Calculated properties

With DFT (r2SCAN), we obtain for the lithium tantalum carbide LiTa<sub>2</sub>C<sub>3</sub> (C2/m) a magnetization M of 0.00 μB/atom.
With r2SCAN+rVV10, we obtain for YMn4Ni2Ge2 (I4/mmm) a magnetization M of 1.87 μB/atom.
Calculations on the silver zinc molybdenum fluoride AgZnMo<sub>2</sub>F<sub>16</sub> (I4/m) with r2SCAN+U yield a magnetization M of 0.05 μB/atom.
Calculations on NaTh<sub>4</sub>Ni<sub>4</sub> intermetallic (Pmmn) with r2SCAN+rVV10 yield a magnetization M of 0.08 μB/atom.
Calculations on ZrAuTl (F-43m) with DFT (r2SCAN) yield a magnetization M of 0.00 μB/atom.
Calculations on Ca(HSO<sub>4</sub>)<sub>2</sub>·H<sub>2</sub>O (P2/c) with r2SCAN+rVV10 yield a magnetization M of 0.00 μB/atom.
With DFT (r2SCAN), we obtain for colquiriite-type LiCaVF<sub>6</sub> (P-31c) (remark: the magnetic order is undecided) a magnetization M of 0.22 μB/atom.
Calculations on the europium nickel boride EuNi<sub>4</sub>B (P6/mmm) with DFT (r2SCAN) yield a magnetization M of 1.10 μB/atom.
With DFT (r2SCAN), we obtain for the barium strontium ruthenium oxide BaSr<sub>2</sub>RuO<sub>6</sub> (P2<sub>1</sub>) a magnetization M of 0.00 μB/atom.
With DFT (r2SCAN), we obtain for YPdZn2 (Cmcm) a magnetization M of 0.00 μB/atom.
Calculations on P<sub>2</sub>O<sub>2</sub>F<sub>4</sub> (P2<sub>1</sub>) with PBE+D3 yield a magnetization M of 0.00 μB/atom.
With r2SCAN+U, we obtain for the iron oxide Fe<sub>3</sub>O<sub>5</sub> (P-1) a magnetization M of 0.12 μB/atom.
With vdW-DF3-opt2, we obtain for PbBiO2Br (Cmcm) a magnetization M of 0.00 μB/atom.
With DFT (r2SCAN), we obtain for TiNbSbO6 (P21/c) a magnetization M of 0.00 μB/atom.
With r2SCAN+rVV10, we obtain for W(NH<sub>3</sub>)O<sub>3</sub> (P1) a magnetization M of 0.00 μB/atom.
Calculations on SnB<sub>5</sub>O<sub>7</sub>F<sub>3</sub> (Cmc2<sub>1</sub>) with DFT (r2SCAN) yield a magnetization M of 0.00 μB/atom.
With DFT (r2SCAN), we obtain for Sr<sub>2</sub>NiSbO<sub>6</sub> (I4/m) a magnetization M of 0.10 μB/atom.
Calculations on the sodium chloride NaCl<sub>3</sub> (Pnma) with DFT (r2SCAN) yield a magnetization M of 0.00 μB/atom.
With r2SCAN+rVV10, we obtain for SrCdSiS<sub>4</sub> (Ama2) a magnetization M of 0.00 μB/atom.
Calculations on the titanium carbide TiC<sub>2</sub> (P6/mmm) with DFT-PBE yield a magnetization M of 0.00 μB/atom.
Calculations on HfSiSe (P4/nmm) with r2SCAN+D4 yield a magnetization M of 0.00 μB/atom.
Calculations on NCl3 (P63) with optB86b-vdW yield a magnetization M of 0.00 μB/atom.
Calculations on RbMo3Te3 (P63/m) with r2SCAN+rVV10 yield a magnetization M of 0.00 μB/atom.
With r2SCAN+rVV10, we obtain for the silver cadmium gallium telluride AgCd<sub>2</sub>GaTe<sub>4</sub> (I-42m) a magnetization M of 0.00 μB/atom.
With DFT (r2SCAN), we obtain for TaMo<sub>3</sub>Be<sub>8</sub> intermetallic (P3m1) a magnetization M of 0.00 μB/atom.
Calculations on YMoB4 (Cmmm) with DFT (r2SCAN) yield a magnetization M of 0.00 μB/atom.
Calculations on WTeSe (P-3m1) with HSE06+D3 yield a magnetization M of 0.00 μB/atom.
Calculations on the calcium cobalt arsenide CaCoAs (Pnma) with DFT (r2SCAN) yield a magnetization M of 0.66 μB/atom.
With r2SCAN+D4, we obtain for the mercury zinc bromide Hg<sub>3</sub>ZnBr<sub>4</sub> (C2/m) a magnetization M of 0.00 μB/atom.
With r2SCAN+rVV10, we obtain for LiYSe2 (R3m) a magnetization M of 0.00 μB/atom.
Calculations on MgCN2 (R-3m) with DFT (r2SCAN) yield a magnetization M of 0.00 μB/atom.
With DFT (r2SCAN), we obtain for the lithium strontium indium nitride LiSrInN<sub>2</sub> (P2/m) a magnetization M of 0.00 μB/atom.